Calculated properties

## Sc3AuO6(100) surface (P-1), 12.7 Å slab
N12-SX results
surface ionization energy: 6.49 eV

## Sr3GaN3(10-10) surface (P63/m), Sr termination above N and Sr, from the bulk band edges
DFT-HSE06 results
surface ionization energy: 3.39 eV

## AgCrSe2(10-14) surface (R3m), half a layer of Ag termination above Se, from the bulk band edges
DFT-HSE06 results
surface ionization energy: 5.40 eV

## double perovskite Ba2CoWO6(100) surface, CoWO4 termination above O, from the bulk band edges
r2SCAN+U results
surface ionization energy: 6.28 eV